First-principles data

formula & space group & method & remark & result \\
\hline
YScGaN$_3$ & Imm2 & PET-OMAD-S (machine-learned potential) & - & cell volume V 141.0 Å³; number of atoms in the cell 12 \\
HfMoN$_2$ & P$\bar{6}$m2 & r2SCAN meta-GGA & - & cell volume 50.37 Å³; number of atoms in the cell 4 \\
InAlAsSb & P3m1 & SevenNet-l3i5 (machine-learned potential) & - & unit cell volume 119.6 Å³; number of formula units Z 1; volume per atom 29.90 Å³ \\
Ti$_3$W & Pm$\bar{3}$n & EAM (force field) & - & conventional cell volume (8 atoms) 144.4 Å³; volume per atom 18.04 Å³ \\
ScNaTe2 & R3m & r2SCAN meta-GGA & - & conventional cell volume (hexagonal axes) 386.6 Å³; number of formula units Z 3; volume per atom 32.22 Å³ \\
Ga$_2$AlInO$_6$ & R3 & r2SCAN meta-GGA & - & conventional cell volume (hexagonal axes) 301.6 Å³; number of formula units Z 3; volume per atom 10.05 Å³ \\
Ag$_2$ZnMnO$_4$ & P2/m & r2SCAN+U & - & unit-cell volume 96.32 Å³; number of formula units Z 1; volume per atom 12.04 Å³ \\
Mn2CoSn & Imm2 & r2SCAN meta-GGA & - & unit cell volume 120.6 Å³; number of atoms in the cell 8 \\
K$_2$Ga$_2$As$_2$O & C2/m & r2SCAN meta-GGA & - & cell volume V (Z = 2) 317.7 Å³; volume per atom 22.69 Å³ \\
MnFe$_3$In$_4$ & P4/mmm & DFT-LDA & doubtful: it relaxed to a cell whose proportions differ from the given one's by over 8% & cell volume V (8 atoms) 117.2 Å³ \\
perovskite rubidium trifluoromanganate & - & r2SCAN meta-GGA & - & unit cell volume (Z = 1) 75.44 Å³ \\
Nb$_2$CoIr & P4/mmm & BEEF-vdW & - & unit-cell volume (4 atoms) 60.95 Å³; volume per atom 15.24 Å³ \\
TaSnPtS6 & P3m1 & DFT-LDA & - & conventional cell volume 172.2 Å³; number of formula units Z 1 \\
ScCd3C & Pm-3m & PET-OMat-S (machine-learned potential) & - & unit-cell volume (Z = 1) 101.8 Å³ \\
In$_6$P$_4$SbAs & C222 & DFT-LDA & - & cell volume V 640.7 Å³; number of atoms in the cell 24 \\
VMo$_3$S$_7$Se & P3m1 & rVV10 & - & volume of the conventional unit cell (Z = 1) 224.5 Å³ \\
Fe$_2$PtNi & Cmmm & DFT-LDA & - & unit cell volume (Z = 2) 94.56 Å³ \\
ordered Hg$_{0.4}$Cd$_{0.6}$S$_{0.8}$Te$_{0.2}$ & R3m & r2SCAN meta-GGA & - & unit cell volume (hexagonal axes) 823.7 Å³; number of atoms in the cell 30 \\
Ti$_2$TaPd$_3$Ge$_3$ & Amm2 & DFT-LDA & - & cell volume V 269.9 Å³; number of formula units Z 2 \\
CsKSiF$_6$ & F$\bar{4}$3m & r2SCAN meta-GGA & - & cell volume V (36 atoms) 635.6 Å³ \\
BaIn4O7 & C2/c & r2SCAN meta-GGA & - & unit cell volume 903.8 Å³; number of formula units Z 4; volume per atom 18.83 Å³ \\
ordered TiS$_{1.5}$Te$_{0.5}$ & R$\bar{3}$m & SevenNet-l3i5 (machine-learned potential) & - & volume of the unit cell (hexagonal axes) 779.6 Å³; number of atoms in the cell 36 \\
argyrodite Ag$_8$GeS$_6$ & - & r2SCAN-L & - & volume of the unit cell 1228 Å³; number of atoms in the cell 60; volume per atom 20.46 Å³ \\
In$_3$P$_2$As & I$\bar{4}$m2 & rev-vdW-DF2 & - & unit cell volume (12 atoms) 328.9 Å³; volume per atom 27.41 Å³ \\